Calculated properties

## RhTiSi (Pnma, orthorhombic)
vdW-DF-cx results
conventional cell volume: 170.8 Å³
number of formula units Z: 4

## orthorhombic gersdorffite (NiAsS)
r2SCAN+rVV10 results
unit cell volume (Z = 4): 180.6 Å³

## AlPt (R-3m, rhombohedral)
DFT (r2SCAN) results
unit cell volume (hexagonal axes): 88.77 Å³
number of atoms in the cell: 6

## Cu2Sr2SiGe (Pmm2, orthorhombic)
PET-MAD-S 1.6 (machine-learned potential) results
volume of the conventional unit cell: 138.1 Å³
number of atoms in the cell: 6
volume per atom: 23.02 Å³

## Tl3CuO2 (Pnnm)
r2SCAN+rVV10 results
conventional cell volume (Z = 2): 256.9 Å³

## PrNi4B (P6/mmm)
DFT (r2SCAN) results
unit cell volume: 153.1 Å³
number of atoms in the cell: 12
volume per atom: 12.76 Å³

## Al6Ti2Y (P6/mmm, hexagonal)
hybrid DFT (HSE06) results
conventional cell volume: 156.9 Å³
number of atoms in the cell: 9

## Ni2NaKO4 (P1, triclinic)
r2SCAN+U results
unit-cell volume: 328.6 Å³
number of atoms in the cell: 24

## Zr2Se (P6_3/mmc, hexagonal)
DFT (PBEsol) results
volume of the unit cell (6 atoms): 126.8 Å³

## Al2BaO4 (P6_322, hexagonal)
DFT-LDA results
cell volume V (Z = 2): 200.9 Å³

## Zr2NbScF6 (Amm2, orthorhombic)
rVV10 results
cell volume (Z = 2): 313.6 Å³
volume per atom: 15.68 Å³

## IrW (Cmmm, orthorhombic)
hybrid DFT (HSE06) results
cell volume: 119.4 Å³
number of formula units Z: 4
volume per atom: 14.92 Å³

## Co2NiSi2 (Pmma, orthorhombic)
DFT (PBEsol) results
cell volume V (10 atoms): 112.4 Å³

## Ta3VNb2Ru2 (Fmmm)
DFT (r2SCAN) results
volume of the unit cell: 516.2 Å³
number of atoms in the cell: 32

## Ti2FeSi2 (Immm, orthorhombic)
DFT (PBEsol) results
volume of the unit cell: 135.3 Å³
number of formula units Z: 2

## antifluorite Na2Se
DFT (r2SCAN) results
cell volume: 309.2 Å³
number of formula units Z: 4
volume per atom: 25.77 Å³

## Nb2B3 (P4/mbm, tetragonal)
DFT (PBE) results
volume of the unit cell (Z = 4): 239.6 Å³

## AgRbI2 (P-3m1, trigonal)
DFT (PBE) results
cell volume (Z = 1): 155.3 Å³
volume per atom: 38.83 Å³

## ZrAg2BaTe4 (Cmm2, orthorhombic)
DFT (PBEsol) results
unit cell volume: 523.5 Å³
number of atoms in the cell: 16

## Sn3NiMg (C2/m, monoclinic)
DFT (r2SCAN) results
volume of the unit cell (Z = 4): 444.4 Å³
volume per atom: 22.22 Å³

## YScSb4 (Amm2)
optB88-vdW results
unit cell volume: 315.3 Å³
number of atoms in the cell: 12

## Li2B4O7 (I4_1cd, tetragonal)
vdW-DF2 results
unit cell volume: 988.0 Å³
number of formula units Z: 8

## Ga3CdZn2V (C2/m, monoclinic)
DFT (PBEsol) results
cell volume (Z = 2): 229.0 Å³

## CdF2 (P6_222, hexagonal)
DFT (r2SCAN) results
volume of the unit cell: 289.9 Å³
number of atoms in the cell: 9

## Mg14CoZn (Amm2)
DFT (r2SCAN) results
cell volume: 668.5 Å³
number of formula units Z: 2

## CdCsSb (Cmcm, orthorhombic)
HSEsol results
volume of the unit cell: 447.1 Å³
number of formula units Z: 4
volume per atom: 37.26 Å³

## TaSi2 (Fddd, orthorhombic)
DFT (r2SCAN) results
volume of the conventional unit cell: 350.4 Å³
number of formula units Z: 8

## Al3Sc2Li (R-3m, rhombohedral)
DFT (PBE) results
unit cell volume (hexagonal axes): 326.9 Å³
number of atoms in the cell: 18

## Co2Th (P6/mmm, hexagonal)
r2SCAN+rVV10 results
unit cell volume: 55.47 Å³
number of atoms in the cell: 3

## Nb2N (I41/amd)
DFT (r2SCAN) results
unit cell volume (12 atoms): 159.8 Å³

## ZrHf3O8 (I-42m, tetragonal)
HSEsol results
unit cell volume (24 atoms): 259.2 Å³

## Hg5S2Se2Te (C2/m, monoclinic)
DFT (r2SCAN) results
volume of the conventional unit cell: 483.4 Å³
number of formula units Z: 2